Calculated properties

Crystal  Space group  Method  d ln μ/d ln V of the magnetic moment μ  Bulk modulus −V(∂P/∂V) [GPa]
AsCrTe$_{4}$  P2/m, #10  r2SCAN+rVV10  0.89  42.8
Fe7Co  R-3m  r²SCAN  0.52  186
V5Mo4Zn  P4/mmm  r²SCAN  11.3  194
Co$_{4}$MgP$_{2}$  P4$_{2}$/mnm, #136  r²SCAN  4.24  176
FeGaSe$_{8}$V$_{3}$  R3m, #160  r²SCAN  0.66  57.8
Sc6Co5Ni  Cmmm  r²SCAN  1.94  102
AgF$_{5}$Rh  C2/c, #15  r²SCAN  0.19  32.5
CoMgSn  P4/nmm, #129  r²SCAN  2.08  66.4
TiV$_{6}$W  Amm2, #38  r²SCAN  4.88  157
FeNi$_{4}$Zn$_{5}$  P4/mmm, #123  r²SCAN  0.88  159
Zr5Ni2Al  I4/mmm  r²SCAN  2.87  113
Ba$_{2}$IrRh  R3m, #160  r2SCAN+rVV10  -0.41  17.4